We ran r²SCAN on Ca3MgPt8 in R3m and found that its product of resistivity and electron mean free path along the least favourable axis is 13.8 ×10⁻¹⁶ Ω m². When W substituting for Mo in beta-Mn-type Mo3Al2C (sublattice concentration 1/12) is calculated with PBEsol, the substitution energy E_sub is 0.27 eV. We ran the study of a defect (r2SCAN+rVV10, against HSE06's band edges, with one trapped carrier's self-interaction removed) on Sb substituting for Te in BeTe in F-43m, cubic and found that its E_form (mid-gap Fermi level, growth conditions favoring the defect) is 0.43 eV. We ran r²SCAN on HfTi6Sn6 in P6/mmm, hexagonal and found that its mean Bader effective charge QB of Hf is 1.30 e, its mean Bader effective charge QB of Ti is 0.92 e and its mean Bader effective charge QB of Sn is -1.14 e. We ran r²SCAN on ordered LiZn0.5Cd0.5InSe3 in P1, triclinic and found that its mean atomic volume is 26.0 Å3/atom. When Nb2O3 in C2/c, monoclinic is calculated with HSE06 + SOC, the S (undoped, highest-σ direction, 300 K) is -12 μV K⁻¹, the S (undoped, highest-σ direction, 600 K) is -25 μV K⁻¹, the S (undoped, highest-σ direction, 900 K) is -34 μV K⁻¹, the zero-doping Seebeck coefficient at 300 K in the second most conductive principal direction is 56 μV K⁻¹, the zero-doping Seebeck coefficient at 600 K in the second most conductive principal direction is 94 μV K⁻¹ and the zero-doping Seebeck coefficient at 900 K in the second most conductive principal direction is 114 μV K⁻¹. We ran r2SCAN+rVV10 on AsTe2 in C2/m, monoclinic and found that its Fermi-level density of states is 0.37 per eV per atom. When MgCdSe2 in P-4m2 (temperature: 300) is calculated with Boltzmann equation in the hybrid HSE06, the average κL at 300 K (HSE06, BTE) is 8.20 W/(m·K), the lowest directional lattice thermal conductivity at 300 K from the Boltzmann transport equation with HSE06 is 7.20 W/(m·K), the lattice thermal conductivity anisotropy ratio κ_max/κ_min at 300 K (BTE, HSE06) is 1.21, the phonon ⟨Γ/ω⟩ at 300 K (HSE06, BTE) is 1.04 % and the ratio of coherences' conductivity κC to total lattice thermal conductivity at 300 K (Boltzmann equation, HSE06) is 0.65 %. We ran r²SCAN on Be substituting for Si (site 3 of 3) in 6H-SiC in P63mc (1 in 24) and found that its unit-cell edge length a is 3.074 angstrom, its c is 15.12 angstrom, its avg. dopant–NN distance (4 neighbors) is 1.916 angstrom and its relative change in mean atomic volume is -0.206 %. We ran r²SCAN on moganite-type AlPO4 in P2/c and found that its root mean square displacement (RMSD) of O along the crystallographic a axis at 298 K is 0.111 angstrom, its b-axis RMS displacement of O at 298 K is 0.116 angstrom and its √⟨u_c²⟩ of O at 298 K is 0.121 angstrom. We ran r2SCAN shifted to the HSE06 gap on Rb3Ca2Cl2F5 in I4/mmm and found that its direct absorption onset at α = 1 μm⁻¹ is 7.02 eV, its computed blueshift of the absorption onset from the bandgap is 0.08 eV, its direct absorption onset at α = 10 μm⁻¹ is 8.38 eV, its α at 589 nm (direct transitions only) is 0.00 per μm and its ideal PCE at 0.5 μm absorber thickness (direct transitions only) is 0.0 %. When ZrWO4 in I4_1/amd, tetragonal (evaluated at temperature T = 600 K) is calculated with r2SCAN+U, the κL along a is 7.3 W/(m·K), the κL,b is 7.3 W/(m·K) and the κL along c is 7.5 W/(m·K). When Ba4Sn5Ge2 in P2/m, monoclinic is calculated with r²SCAN, the unscreened Drude plasma energy is 2.54 eV, the smallest principal Drude plasma energy ħω_p is 2.38 eV, the lowest bulk plasmon energy is 10.66 eV, the quasi-static Q_LSPR (−ε1/ε2) at 633 nm is 0.05, the solar absorptance of an opaque sample is 50 % and the luminous transmittance of a 10 nm thick film is 33 %. We ran PBEsol on B5P3Sb2 in R3m, rhombohedral and found that its shear modulus (VRH average) is 108.3 GPa, its VRH Young's modulus is 256.2 GPa, its elastic constant C11 is 279.6 GPa, its elastic constant C12 is 69.33 GPa, its elastic constant C13 is 44.46 GPa and its elastic constant C33 is 335.6 GPa. When FeRh5 in Cmmm, orthorhombic is calculated with r²SCAN, the iron electric field gradient (Vzz) is -0.11 ×10²¹ V/m² and the η of the EFG at Fe is 0.74. We ran r²SCAN on Ca6InO8 in Fm-3m, cubic and found that its one-dimensional r.m.s. amplitude of vibration of calcium atoms at 0 K is 0.046 angstrom, its one-dimensional r.m.s. amplitude of vibration of indium atoms at 0 K is 0.033 angstrom and its one-dimensional r.m.s. amplitude of vibration of oxygen atoms at 0 K is 0.057 angstrom. We ran PBEsol on CaAl2C2 in P-3m1, trigonal and found that its maximum phonon frequency at Γ (simulation cell) is 662.6 cm^-1. We ran r2SCAN+U on Na3MnSiO4(BO3) in P2_1/m, monoclinic and found that its net magnetic moment μ is 0.00 μ_B/atom. We ran r²SCAN on K3Hg2CdF9 in P-3m1 and found that its mh (∥ ab) is 0.99 m_0 and its effective mass of holes in the c direction is 1.1 m_0. We ran r²SCAN on LaRuIn4 in Pmma, orthorhombic and found that its mean Bader effective charge QB of La is 1.39 e, its mean Bader effective charge QB of Ru is -0.98 e and its mean Bader effective charge QB of In is -0.10 e. We ran r2SCAN+rVV10 on KZn2TlSb2 in P-3m1 and found that its electron effective mass in the ab plane is 0.25 m_0 and its me* along c is 0.32 m_0. We ran r²SCAN on GeS2 in I-42d, tetragonal and found that its germanium electric field gradient (Vzz) is 1.79 ×10²¹ V/m², its η of the EFG at Ge is 0.00, its unsigned quadrupole coupling constant (QCC) of Ge is 8.49 MHz, its Ge NQR frequency ν_NQR (highest line) is 1.41 MHz, its sulfur electric field gradient (Vzz) is -18.1 ×10²¹ V/m² and its η of the EFG at S is 0.65. When IrO2(110) on SrNiF6(11-20) is calculated with r2SCAN+rVV10 with HSE06 band edges (remark: this method failed a lab check: a barrier's change between two metals on one substrate), the Schottky barrier Φn is 0.56 eV and the Schottky barrier Φp is 3.28 eV. We ran r²SCAN on CaMgCu in P-62m, hexagonal and found that its product of resistivity and electron mean free path along the least favourable axis is 15.4 ×10⁻¹⁶ Ω m².